Simulation summary

Task: estimate the r2SCAN result for SnZrS2 (R-3m).
Answer: EFG tensor eigenvalue Vzz for Zr -3.89 ×10²¹ V/m², asymmetry parameter η of the Zr EFG tensor 0.00, modulus of the zirconium nuclear quadrupole coupling e²Qq/h 16.6 MHz, maximum zirconium nuclear quadrupole resonance (NQR) frequency 4.97 MHz, EFG tensor eigenvalue Vzz for Sn 16.4 ×10²¹ V/m² and asymmetry parameter η of the Sn EFG tensor 0.00